Computed values

Task: estimate the r2SCAN+rVV10 result for Ga4BiAs3 (space group P-43m).
Answer: cell volume V (8 atoms) 196.6 Å³

Task: estimate the GGA-PBEsol result for MnCo2 (space group Fmmm).
Answer: cell volume V (12 atoms) 128.4 Å³ and volume per atom 10.70 Å³

Task: estimate the vdW-DF3-opt1 result for Nb₆GaBi (space group Pm3̄, #200).
Answer: cell volume V (8 atoms) 143.6 Å³

Q: What does r2SCAN+rVV10 give for ordered Si₀.₅Sn₀.₅ (space group P3m1, #156)?
A: The cell volume V is 161.5 Å³, the number of atoms in the cell is 6 and the volume per atom is 26.91 Å³.

Task: estimate the GGA-PBEsol result for BaSr3S4 (space group P4/mmm).
Answer: cell volume V 225.5 Å³, number of atoms in the cell 8 and volume per atom 28.18 Å³

Q: What does HSE give for CsTlZn₂Sb₂ (space group P3̄m1, #164)?
A: The cell volume V is 200.0 Å³ and the number of atoms in the cell is 6.

Q: What does PET-OMat-S (machine-learned potential) give for Co₂Pt₃Ni (space group P3̄m1, #164)?
A: The cell volume V is 162.2 Å³ and the number of atoms in the cell is 12.

Q: What does GGA-PBE give for TmNiGa4 (space group Cmcm)?
A: The cell volume V is 407.5 Å³ and the number of atoms in the cell is 24.

Task: estimate the MACE-MPA-0 (machine-learned potential) result for Y₄In₃GaO₁₂ (space group P1̄, #2).
Answer: cell volume V 258.4 Å³, number of formula units Z 1 and volume per atom 12.92 Å³

Q: What does rev-vdW-DF2 give for germanium telluride (GeTe) (space group F4̄3m, #216)?
A: The cell volume V (8 atoms) is 302.1 Å³.

Q: What does r2SCAN+U give for NaCoTaO₄ (space group P4₁22, #91)?
A: The cell volume V is 338.0 Å³ and the number of formula units Z is 4.

Q: What does r²SCAN give for Ta₄FeSi (space group P4/mcc, #124)?
A: The cell volume V (Z = 2) is 191.8 Å³.